cobalt (Co) (space group Fm-3m, No. 225)
functional: DFT (PBE)
unit-cell volume: 43.48 Å³
number of atoms in the cell: 4

Tl2SrBa2AsP3 (space group Cm, No. 8)
functional: r²SCAN+D3(BJ)
unit cell volume: 516.2 Å³
number of formula units Z: 2

SnGe2O6 (space group C222, No. 21)
functional: DFT-LDA
volume of the conventional unit cell (Z = 2): 321.3 Å³

CdAuLa2Si2 (space group P-6m2, No. 187)
functional: SevenNet-0 (machine-learned potential)
unit-cell volume: 147.4 Å³
number of atoms in the cell: 6
volume per atom: 24.56 Å³